Simulation summary

Calculations on thallium aluminum sulfide (TlAlS2) in #15 with r2SCAN+rVV10 yield a net spin moment of 0.00 μB/atom.